Compound	Symmetry	Method	Result
C₈H₈Cl₂CoN₄S₂	#15	r2SCAN+rVV10	conventional cell volume 1246 Å³; number of atoms in the cell 100
Nb₂SSe₃	#156	GFN1-xTB (tight binding)	unit cell volume 103.1 Å³; number of formula units Z 1